Calculated properties

crystal; symmetry; case; functional; third-order force as a percentage of the second-order force for classical thermal displacements; Γ_4ph as a percentage of Γ_total for heat-carrying phonons; wave-like tunneling share of κL in percent
LiNbO3-type MgO3Sn; -; at 300 K; r²SCAN; 14; 3; 1
lautite (AsCuS); -; at 600 K; r²SCAN; 30; 20; 5
BeCdS2; P-4m2; at 300 K; r²SCAN; 18; 9; 1
NiO8PdV2; P-3m1; at 300 K; r²SCAN+U; 15; 5; 4
In2Se5; I4/m; at 300 K; r²SCAN+rVV10; 18; 13; 4
CN2O2Sm2; P-3m1; at 300 K; r²SCAN; 16; 15; 3
Hf3N2O3; Cmcm; at 300 K; r²SCAN; 12; 5; 2
InNbO4; Pnc2; at 300 K; r²SCAN; 14; 3; 4